[r²SCAN+rVV10] I4/mmm SrO₂ (001) with a R3̄m Bi (011̄2) overlayer (remark: this method failed a lab check: work of separation): work of separation (WoS) = 0.397 J/m^2